DFT results

With DD-r2SCANH, we obtain for ordered Zn<sub>0.25</sub>Cd<sub>0.75</sub>S (P-43m) a computed band gap of 2.83 eV. Calculations on Cu<sub>2</sub>MnSiS<sub>4</sub> (I-42m) with HSE06 yield a computed band gap of 2.86 eV. With HSE06, we obtain for Y<sub>3</sub>AmV<sub>4</sub>O<sub>16</sub> (C222) a computed band gap of 2.91 eV. Calculations on Cu<sub>3</sub>MgCr<sub>4</sub>O<sub>12</sub> (Im-3) with HSE06 yield a computed band gap of 0.00 eV.